formula & symmetry & case & method & cell volume per atom [Å3/atom] \\
\hline
(Ga0.625Al0.375)2O3 & C2/m, monoclinic & random mixed crystal & DFT (r2SCAN) & 10.1 \\
Ni-Cu compound NiCu4 & I4/m, tetragonal & - & hybrid DFT (HSE06) & 11.6 \\
Nb3C3Sb & P4mm & - & DFT (r2SCAN) & 13.4 \\
Cu2CdSiSSe3 & Cm, monoclinic & -1.6% axial strain in the [100] direction & TM & 21.1 \\